Q: What does PBEsol+U give for beta-copper(II) orthovanadate (remark: without LO-TO splitting)?
A: The highest phonon wavenumber at q = 0 (without LO–TO splitting) is 900 cm-1.

Task: estimate the PET-OMat-S (machine-learned potential) result for hexagonal AgCuFe<sub>2</sub>O<sub>4</sub> (P-6m2) (remark: without LO-TO splitting).
Answer: highest phonon wavenumber at q = 0 (without LO–TO splitting) 712 cm-1

Q: What does DFT (r2SCAN) give for inverse spinel magnesium indate (Imma) (remark: without LO-TO splitting)?
A: The highest phonon wavenumber at q = 0 (without LO–TO splitting) is 666 cm-1.

Q: What does DFT (r2SCAN) give for tetragonal FePtSi<sub>2</sub> (P4/mmm) (remark: without LO-TO splitting)?
A: The highest phonon wavenumber at q = 0 (without LO–TO splitting) is 289 cm-1.